1. Cu2PtNi (space group #47): PET-OMAD-S (machine-learned potential) cell volume V 48.41 Å³, number of atoms in the cell 4, volume per atom 12.10 Å³
2. Mn5Si (space group #155): WC unit cell volume (hexagonal axes, 18 atoms) 192.2 Å³
3. Pt2Cu5Ge (space group Pbam): r2SCAN meta-GGA volume of the conventional unit cell (Z = 2) 206.3 Å³
4. HfSeN2S (space group I-4m2): DFT (PBEsol) unit-cell volume 153.9 Å³, number of formula units Z 2, volume per atom 15.39 Å³
5. CaVSi2O6 (space group #15): r2SCAN+U cell volume V (40 atoms) 452.4 Å³, volume per atom 11.31 Å³
6. Sn3Ge2C (space group P3m1): DFT (PBE) volume of the conventional unit cell 143.6 Å³, number of formula units Z 1, volume per atom 23.93 Å³
7. MgMn5O8 (space group #119): r2SCAN+rVV10 cell volume 304.6 Å³, number of formula units Z 2, volume per atom 10.88 Å³
8. TaNiCo4 (space group #216): optB86b-vdW unit cell volume 278.3 Å³, number of atoms in the cell 24
9. CsRbKCrF6 (space group #216): DFT (PBEsol) conventional cell volume 697.6 Å³, number of atoms in the cell 40
10. CuBeF4 (space group #62): r2SCAN+U+rVV10 volume of the unit cell 261.4 Å³, number of formula units Z 4, volume per atom 10.89 Å³
11. Hf3N2 (space group #160): PET-MAD-S 1.6 (machine-learned potential) cell volume (hexagonal axes) 207.2 Å³, number of atoms in the cell 15
12. Ga4Sb3P (space group #215): MS-PBEl cell volume V 213.1 Å³, number of formula units Z 1
13. Ga5NAs3Bi (space group R3m): PET-OMat-S (machine-learned potential) unit cell volume (hexagonal axes) 690.2 Å³, number of atoms in the cell 30, volume per atom 23.01 Å³
14. Ir2S3 (space group #60): r2SCAN0 unit cell volume (20 atoms) 310.2 Å³
15. SiB3O6 (space group C2): DFT (PBE) unit cell volume (Z = 4) 1170 Å³
16. Ti3NbMo4 (space group P4/mmm): r2SCAN meta-GGA conventional cell volume (8 atoms) 127.9 Å³
17. NaYBeF6 (space group P-6): r2SCAN meta-GGA unit cell volume (Z = 1) 109.2 Å³
18. PbSbO2I (space group #107): r2SCAN meta-GGA unit cell volume (Z = 2) 216.4 Å³
19. Ca2CuSi (space group #225): TM cell volume 347.3 Å³, number of atoms in the cell 16
20. TaWTi2C4 (space group #25): DFT (PBEsol) cell volume (Z = 1) 85.51 Å³
21. CuBi2ReO6 (space group #12): BEEF-vdW unit cell volume (20 atoms) 284.2 Å³
22. K3DyY2S6 (space group C2/m): r2SCAN+rVV10 unit cell volume (24 atoms) 610.8 Å³, volume per atom 25.45 Å³
23. Pb7Ni8AlI8O48 (space group #1): HSE06 hybrid DFT cell volume 949.7 Å³, number of formula units Z 1
24. TlFeH6 (space group R-3): r2SCAN meta-GGA (remark: not the ground state) volume of the unit cell (hexagonal axes, 24 atoms) 229.9 Å³
25. Ag2CuSn (space group P3m1): MACE-MPA-0 (machine-learned potential) conventional cell volume 75.38 Å³, number of atoms in the cell 4, volume per atom 18.85 Å³
26. Nb11Fe (space group #71): HSE06 hybrid DFT unit cell volume (Z = 2) 412.3 Å³
27. Ca4Ru (space group #221): PET-OMat-S (machine-learned potential) cell volume V 174.5 Å³, number of formula units Z 1, volume per atom 34.90 Å³
28. O3-LiMoO2: SOGGA11 unit cell volume (hexagonal axes, 12 atoms) 102.6 Å³
29. inverse perovskite La3InO: mBEEF volume of the conventional unit cell 129.2 Å³, number of formula units Z 1
30. perovskite CaTiO3 (space group #62): DFT (PBEsol) unit-cell volume 220.2 Å³, number of atoms in the cell 20
31. Al5GaN6 (space group P4/mmm): PET-OMAD-S (machine-learned potential) volume of the unit cell 101.8 Å³, number of atoms in the cell 12
32. PtCdSb (space group #216): r2SCAN meta-GGA volume of the conventional unit cell 264.5 Å³, number of atoms in the cell 12